Computed values

With r2SCAN+rVV10, we obtain for Sr2InSbS5 (No. 36) an electron effective mass of 0.50 m_e.

Calculations on CuAgCoBr4 (I-4) with PBEsol+U (remark: doubtful) yield an electron effective mass of 6.38 m_e.

Calculations on K5AuO2Se (P4/mmm) with r2SCAN+rVV10 yield an electron effective mass of 0.96 m_e.

With HSE06, we obtain for ScInTeS5 (No. 1) an electron effective mass of 1.36 m_e.

With r2SCAN, we obtain for BaLa2TiO6 (No. 12) an electron effective mass of 1.40 m_e.

With r2SCAN+rVV10, we obtain for Na3CeSb2Te6 (No. 12) an electron effective mass of 7.80 m_e.

With MS0, we obtain for PbGe3Si2N8 (No. 166) an electron effective mass of 0.30 m_e.

With r2SCAN+rVV10, we obtain for Th3Bi4 (No. 220) an electron effective mass of 0.36 m_e.